r²SCAN run on Pt4Ag (space group #166) finished: absorption cross section per unit volume of a small sphere in water from 400 to 700 nm = 14 μm²/μm³, absorption cross section per unit volume of a small sphere in water from 700 to 1350 nm = 2.4 μm²/μm³
r2SCAN+D3(BJ)+SOC run on Cu3AlS4 (space group #121), P substitutional on S, 1 out of 16 finished: electronic DOS in a window of about ±0.4 eV centered on the Fermi energy = 0.591 states/eV per atom
r2SCAN+U run on LiFeSi2O6 (space group P21/c), at 600 K finished: intragrain lattice thermal conductivity along a for a grain size of 100 nm = 2.0 W/m-K, phonon thermal conductivity in the b direction inside one 100 nm grain = 2.2 W/m-K, intragranular κ_lat along the c axis (grain size 100 nm) = 3.8 W/m-K
r2SCAN with spin–orbit coupling run on C12H12N4S2 (space group #14) finished: r2SCAN band gap with spin-orbit coupling = 2.98 eV
r²SCAN run on Co2Si3 (space group #164), (11-20)-oriented surface, treated as non-magnetic finished: work function = 4.95 eV
r2SCAN+rVV10 run on Ca3Sb2 (space group Pnma) finished: electron effective mass m* = 1.30 m_e
r²SCAN run on FrCs2I2Br (space group #8) finished: crystallographic density D_x = 4.023 g/cc, mean NN distance = 3.785 Å, cell length a = 28.23 Å, b-axis lattice constant = 5.428 Å, length of lattice vector c = 9.402 Å, ∠(a, c) of the conventional cell = 109.5 deg
r2SCAN+rVV10 run on Pd2S (space group Imma) finished: formation enthalpy = -0.27 eV atom⁻¹
r²SCAN run on VMoC (space group P3m1) finished: ε_2 at 0.5 eV excluding the intraband (Drude) term = 29, ε_2 at 0.75 eV excluding the intraband (Drude) term = 24, ε_2 at 1 eV excluding the intraband (Drude) term = 34, ε_2 at 1.25 eV excluding the intraband (Drude) term = 41, ε_2 at 1.5 eV excluding the intraband (Drude) term = 32, ε_2 at 2 eV excluding the intraband (Drude) term = 22
PET-MAD-S 1.6 (machine-learned potential) run on CdHg3Te4 (space group #38), sheared by +3.6% between the [001] and [100] axes finished: lowest ω_opt(Γ) (< 0 if imaginary) = 12.87 1/cm
rVV10 run on Fe3Pt4Ni (space group #139) finished: formation enthalpy = -0.17 eV atom⁻¹
r²SCAN run on LaCu3Se3 (space group R-3) finished: mean Bader effective charge Q_B of La = 1.72 e, mean Bader effective charge Q_B of Cu = 0.38 e, mean Bader effective charge Q_B of Se = -0.95 e
HSE06 run on La2MgTiO6 (space group P21/c), O vacancy, site 4e at 0.33 0.22 0.04 (remark: further charges may be stable) finished: (+/2+) defect level above the top of the valence band = 3.38 eV, (+/2+) defect level below the bottom of the conduction band = 1.56 eV, (0/+) defect level above the top of the valence band = 4.02 eV, (0/+) defect level below the bottom of the conduction band = 0.92 eV
r2SCAN shifted to the HSE06 gap run on LaPd2F11 (space group I4/mcm) finished: n(E ⊥ c) at 589 nm = 1.83, refractive index for 589 nm light polarised parallel to the c-axis = 1.75
PBEsol run on Mg2GeO4 (space group Imma) finished: Hill shear modulus = 91.08 GPa, polycrystalline Young's modulus (Hill) = 227.7 GPa, Poisson's ratio (Hill) = 0.250, polycrystalline longitudinal sound velocity = 8.012 km s⁻¹, isotropic aggregate V_S = 4.625 km s⁻¹; vs measured: Mg2GeO4 (olivine structure, Pnma): longitudinal speed of sound 7.31 km/s (polycrystal, bulk density 4.038 g/cm3), transverse speed of sound 4.22 km/s (polycrystal, bulk density 3.97 g/cm3); Mg2GeO4 (spinel, Fd-3m): shear modulus 110 GPa (single crystal, 298 K)
r2SCAN and r2SCAN+rVV10 run on thallium tetrachloroaurate (space group #15) finished: static dielectric constant κ = 9.0